Crystal	Symmetry	Theory	Remark	Result
L12 AuCu$_3$	Pm$\bar{3}$m	AM05	-	cell volume V (4 atoms) 50.91 Å³
tetragonal Ca1 Cl1 P1	I4mm	optB88-vdW	-	cell volume V (6 atoms) 165.0 Å³; volume per atom 27.50 Å³
cubic O6 Sn1 Sr2 Zr1	Fm$\bar{3}$m	DFT-PBEsol	-	cell volume V 548.5 Å³; number of formula units Z 4
orthorhombic F14 In2 Sb1 Sc3	Imm2	DFT-PBEsol	-	cell volume V 599.3 Å³; number of formula units Z 2
orthorhombic Cu1 K2 Se4 Ta1	Fddd	hybrid DFT (HSE06)	-	cell volume V 1941 Å³; number of atoms in the cell 64
rhombohedral Ge1 Sc2 Te4	R$\bar{3}$m	hybrid DFT (HSE06)	-	cell volume V (hexagonal axes, 21 atoms) 632.5 Å³
orthorhombic Ge1 Ni7	Pmm2	DFT (r2SCAN)	doubtful	cell volume V 86.43 Å³; number of formula units Z 1; volume per atom 10.80 Å³
rhombohedral Se1 Sn1 Te1 Zn1	R3m	rVV10	-	cell volume V (hexagonal axes, 12 atoms) 355.8 Å³; volume per atom 29.65 Å³
orthorhombic copper indium telluride	Pmn2$_1$	PET-OMat-S (machine-learned potential)	-	cell volume V 250.3 Å³; number of formula units Z 2
Li2Ni5MnO8	P42/mmc	r²SCAN+U	-	cell volume V (Z = 2) 285.4 Å³
hexagonal Cs1 P1 Zn1	P$\bar{6}$m2	r²SCAN0+SOC	-	cell volume V 84.67 Å³; number of atoms in the cell 3
cubic Co1 Ir1 Mn1 Pb1	F$\bar{4}$3m	PET-OMat-S (machine-learned potential)	-	cell volume V (Z = 4) 251.3 Å³; volume per atom 15.70 Å³